Calculated properties

r2SCAN+U gives orthorhombic Ca2Cu3O5 [Cmmm] (remark: without scattering by spins) a κL along a at 300 K (BTE, r2SCAN+U) of 7.86 W/(m K), a r2SCAN+U phonon thermal conductivity in the b direction at 300 K from the Boltzmann transport equation of 5.84 W/(m K), a phonon thermal conductivity in the c direction at 300 K from the BTE with r2SCAN+U force constants of 5.26 W/(m K), a lattice thermal conductivity along the most conductive direction at 300 K (BTE, r2SCAN+U) of 7.86 W/(m K) and a directionally averaged isotopically pure lattice thermal conductivity κ_lat at 300 K from the Boltzmann transport equation with r²SCAN+U of 6.36 W/(m K).
r2SCAN+U predicts that LuWO4 [P2/c] (remark: without scattering by spins) has a κL along a at 300 K (BTE, r2SCAN+U) of 7.49 W/(m K), a r2SCAN+U phonon thermal conductivity in the b direction at 300 K from the Boltzmann transport equation of 4.54 W/(m K), a phonon thermal conductivity in the c direction at 300 K from the BTE with r2SCAN+U force constants of 7.74 W/(m K), a lattice thermal conductivity along the most conductive direction at 300 K (BTE, r2SCAN+U) of 8.18 W/(m K) and a directionally averaged isotopically pure lattice thermal conductivity κ_lat at 300 K from the Boltzmann transport equation with r²SCAN+U of 6.64 W/(m K).
r2SCAN+U predicts that clinopyroxene CaCoSi2O6 (remark: without scattering by spins) has a κL along a at 300 K (BTE, r2SCAN+U) of 6.13 W/(m K), a r2SCAN+U phonon thermal conductivity in the b direction at 300 K from the Boltzmann transport equation of 5.32 W/(m K), a phonon thermal conductivity in the c direction at 300 K from the BTE with r2SCAN+U force constants of 9.25 W/(m K), a lattice thermal conductivity along the most conductive direction at 300 K (BTE, r2SCAN+U) of 9.44 W/(m K) and a directionally averaged isotopically pure lattice thermal conductivity κ_lat at 300 K from the Boltzmann transport equation with r²SCAN+U of 7.00 W/(m K).